{"formula": "C₁₀H₁₈Cu₂N₄O₁₀", "sg": "P-1", "xc": "r2SCAN+rVV10", "second-order elastic constant C45 [GPa]": -2.5, "second-order elastic constant C46 [GPa]": -3.6, "second-order elastic constant C56 [GPa]": 2.5}